Computed values

crystal; symmetry; functional; remark; result
Hf5Te4; I4/m; r2SCAN meta-GGA; -; "thermal pressure at 300 K (a) 2.7 MPa/K; thermal pressure at 300 K (b) 2.7 MPa/K; thermal pressure at 300 K (c) 2.8 MPa/K"
amorphous Ge28Se49S23; -; r2SCAN with HSE06's shift; a learned potential made the glass; refractive index at 1550 nm 2.290